Simulation summary

| crystal | space group | case | functional | remark | result |
|---|---|---|---|---|---|
| CdEr4S7 | Cm | - | r2SCAN+rVV10 | 4f levels left out | calculated E_gap 1.4 eV |
| Ca2NiCu3Ga4 | P-4m2 | - | DFT-r2SCAN | - | electric field gradient Vzz at Ca 0.51 ×10²¹ V/m²; asymmetry parameter of the electric field gradient at Ca 0.36; modulus of the calcium nuclear quadrupole coupling e²Qq/h 0.505 MHz; max. NQR freq. (Ca) 0.107 MHz |
| Si0.7P0.3O1.84N0.2/GaN interface | - | - | dielectric-dependent PBE0 | a learned potential made the glass | calculated Eg (insulator) 8.21 eV |
| SbSe2 | C2/m | - | r2SCAN+rVV10 | - | average second-order on-site IFC of Sb atoms 102 N/m; average second-order on-site IFC of Se atoms 98 N/m |
| Sr3CuZn3 | C2/m | - | DFT-r2SCAN | - | mass density 4.52 g/cm^3; ΔE vs. competing phases 22 meV per atom; cohesive energy of the solid 2.12 eV/atom; density of states at the Fermi energy 0.70 per eV per atom |
| AuSb2As | R-3m | - | DFT-r2SCAN | - | real relative permittivity (n² − k²) at 633 nm -39; imaginary part of the dielectric function at 633 nm 18 |
| HfScCa2O6 | P21/c | - | DFT-r2SCAN | - | net spin moment 0.1 Bohr magnetons per atom |
| SnLaO | P4/nmm | - | r2SCAN+rVV10 | - | N(E) within ~0.4 eV of EF 0.233 states/eV per atom |
| Pt3NiB | R-3m | - | DFT-r2SCAN | - | net spin moment 0.0 Bohr magnetons per atom |
| Cu2ZnGeS4(110) [I-42m] with a CdZnTe2(100) [P-4m2] [zincblende (110)] overlayer | - | - | r2SCAN+rVV10 with HSE06 band edges | - | Ev(CdZnTe2) - Ev(Cu2ZnGeS4) 0.75 eV; Ec(CdZnTe2) - Ec(Cu2ZnGeS4) 0.62 eV |
| Y3Cu4Sn2Si2 | Immm | - | DFT-r2SCAN | - | interband ε2 at 0.5 eV 31; interband ε2 at 0.75 eV 20; interband ε2 at 1 eV 18; interband ε2 at 1.25 eV 23; interband ε2 at 1.5 eV 23; interband ε2 at 2 eV 20 |
| ZnPtHf | P-62m | - | DFT-r2SCAN | - | dNN(Pt–Zn) 2.58 Å; dNN(Hf–Pt) 2.80 Å |
| Co2Pd2Ni5 | C2/m | (100) surface, 5.1 Å film | PBEsol+DMFT | - | maximum dynamically screened moment of a d shell in the paramagnetic state 1.885 μB; maximum equal-time d-shell moment 1.964 μB |
| AgLaSr2 | P4mm | - | DFT-r2SCAN | - | Sr 4d PDOS at EF (states/eV/Sr atom) 0.59; La 5d PDOS at EF (states/eV/La atom) 1.20; La 4f PDOS at EF (states/eV/La atom) 0.094; Ag 4d PDOS at EF (states/eV/Ag atom) 0.049 |
| Ru2ScSmSi2 | P4/nmm | - | DFT-r2SCAN | - | mean atomic volume 19 Å³ per atom |
| silver ditungstate (Ag2W2O7) | P-1 | F atom occupying an O lattice site (F_{O}), atomic position 2i: 0.17, 0.51, 0.7 | r2SCAN with HSE06 band edges | further charges may be stable | ZPL (h⁺ capture at q = 0) 2.19 eV; E_rel (h⁺ capture at q = 0) 0.53 eV; mean phonon energy ħω for hole capture at q = 0 84 meV; lower bound on the Huang–Rhys factor S for hole capture in charge state 0 6.3; classical barrier for nonradiative hole capture in charge state 0 1.29 eV; emission peak energy for radiative hole capture in charge state 0 1.66 eV |